DFT results

LaPd2Ga0.5Sb1.5 (space group P4/nmm, no. 129), random alloy; DFT (r2SCAN); avg. NN spacing (Pd–Ga): 2.53 Å; avg. NN spacing (Pd–Sb): 2.69 Å
Mg0.257Cd0.743Te (space group F-43m, no. 216), random alloy; r²SCAN+rVV10; avg. NN spacing (Cd–Te): 2.82 Å; avg. NN spacing (Mg–Te): 2.79 Å
Cu0.875Ag0.125AlTe2 (space group I-42d), random alloy; r²SCAN+rVV10; avg. NN spacing (Cu–Te): 2.57 Å; avg. NN spacing (Ag–Te): 2.73 Å
ScAs0.767Se0.233 (space group Fm-3m, no. 225), random alloy; DFT (r2SCAN); avg. NN spacing (Sc–Se): 2.78 Å; avg. NN spacing (Sc–As): 2.72 Å
CdS0.257Se0.743 (space group F-43m, no. 216), random alloy; r²SCAN+rVV10; avg. NN spacing (Cd–Se): 2.64 Å; avg. NN spacing (Cd–S): 2.54 Å
MgSiAs1.267P0.733 (space group I-42d, no. 122), random alloy; DFT (r2SCAN); avg. NN spacing (Mg–P): 2.56 Å; avg. NN spacing (Mg–As): 2.61 Å; avg. NN spacing (Si–P): 2.26 Å; avg. NN spacing (Si–As): 2.35 Å